DFT-r2SCAN predicts that monoclinic YNi3Zn9 in C2/m has a distance to the convex hull of 26 meV atom⁻¹, an E_coh of 2.70 eV per atom, a density of states at the Fermi level of 0.43 per eV per atom, a Sommerfeld parameter γ from the bare DOS at EF of 13.1 mJ/(mol K²) and a mass per unit volume of 7.76 g cm⁻³.

DFT-r2SCAN gives orthorhombic La2Co2GaC in Immm a distance to the convex hull of 0.0 meV atom⁻¹, an E_coh of 4.98 eV per atom, a density of states at the Fermi level of 0.54 per eV per atom, a Sommerfeld parameter γ from the bare DOS at EF of 7.68 mJ/(mol K²) and a mass per unit volume of 6.99 g cm⁻³.

DFT-r2SCAN gives orthorhombic CaMg2Au in Cmcm a heat capacity at 50 K and constant volume of 33.2 J/(mol K), a heat capacity at 100 K and constant volume of 66.8 J/(mol K), a heat capacity at 200 K and constant volume of 89.2 J/(mol K), a heat capacity at 298 K and constant volume of 94.8 J/(mol K), a heat capacity at 600 K and constant volume of 98.4 J/(mol K) and a heat capacity at 1000 K and constant volume of 99.2 J/(mol K).

r²SCAN+rVV10 gives rhombohedral RbSmTe2 in R-3m a phonon entropy Sph(50 K) of 37.2 J/(mol K), a phonon entropy Sph(100 K) of 88.8 J/(mol K), a phonon entropy Sph(200 K) of 152.4 J/(mol K), a phonon entropy Sph(298 K) of 191.2 J/(mol K), a phonon entropy Sph(600 K) of 260.4 J/(mol K) and a phonon entropy Sph(1000 K) of 311.2 J/(mol K).

PBEsol+DMFT gives tetragonal ordered Ti2CoAl2.5Ga0.5 in I4/mmm an electronic specific-heat coefficient γ of 16.176 mJ/(mol K²).

PBEsol+DMFT predicts that tetragonal RuPt5 in P4/mmm has an electronic specific-heat coefficient γ of 23.904 mJ/(mol K²).

DFT-r2SCAN predicts that tetragonal Sr2MgPt3Ge4 in P-4m2 has a distance to the convex hull of 43 meV atom⁻¹, an E_coh of 4.56 eV per atom, a density of states at the Fermi level of 0.44 per eV per atom, a Sommerfeld parameter γ from the bare DOS at EF of 10.3 mJ/(mol K²), a mass per unit volume of 8.83 g cm⁻³ and a formation energy with SOC of -0.765 eV per atom.

DFT-r2SCAN predicts that bulk Cu10Sb3 has a volume change on formation from the elements of -11.74 %, a formation enthalpy ΔHf of 108.0 kJ/mol, a decomposition energy (compound minus competing phases) of 108.0 kJ/mol, a Young's modulus of elasticity of 92.300 GPa, a bulk modulus B of 114.3 GPa and a shear modulus of 33.8 GPa.

r²SCAN+rVV10 predicts that tetragonal Tl2TeI2Cl4 in I4/m has a heat capacity at 50 K and constant volume of 134.1 J/(mol K), a heat capacity at 100 K and constant volume of 183.6 J/(mol K), a heat capacity at 200 K and constant volume of 211.5 J/(mol K), a heat capacity at 298 K and constant volume of 218.7 J/(mol K), a heat capacity at 600 K and constant volume of 223.2 J/(mol K) and a heat capacity at 1000 K and constant volume of 224.1 J/(mol K).

DFT-r2SCAN predicts that Cu3Au12In in P4/mmm has a distance to the convex hull of 20 meV atom⁻¹, an E_coh of 3.49 eV per atom, a density of states at the Fermi level of 0.31 per eV per atom, a Sommerfeld parameter γ from the bare DOS at EF of 11.5 mJ/(mol K²), a mass per unit volume of 16.59 g cm⁻³ and a formation energy with SOC of -0.050 eV per atom.

r²SCAN+rVV10 gives a-Si36N34H30 (2.530 g/cm3) (remark: a learned potential made the glass) a vibrational entropy at 300 K of 1.113 k_B per atom and a zero-point energy (ZPE) of 146 meV atom⁻¹.

DFT-r2SCAN gives monoclinic Ba3P14 in P2_1/c a heat capacity at 50 K and constant volume of 119 J/(mol K), a heat capacity at 100 K and constant volume of 206 J/(mol K), a heat capacity at 200 K and constant volume of 321 J/(mol K), a heat capacity at 298 K and constant volume of 369 J/(mol K), a heat capacity at 600 K and constant volume of 408 J/(mol K) and a heat capacity at 1000 K and constant volume of 418 J/(mol K).